Calculated properties

formula  space group  system  method  mean CLTE, 300 K to 1200 K (MD, universal potential) [×10⁻⁶ K⁻¹]  difference between the highest and lowest axial thermal expansion coefficients over 300–1200 K from molecular dynamics with a universal machine-learning potential [×10⁻⁶ K⁻¹]
cubic NiAlGe  F4̄3m, no. 216  temperature: 1200  PET-MAD  13.3  0.0
cubic Ni₃RuAl₄  Im3̄m, no. 229  temperature: 1200  PET-MAD  13.4  0.0
cubic La₃Se₄  I4̄3d, no. 220  temperature: 1200  PET-MAD  16.9  0.0